DFT results

[DFT-PBEsol] hafnium platinum silicide Hf2Pt3Si4 [P-3m1]: ΔHf = -0.63 eV atom⁻¹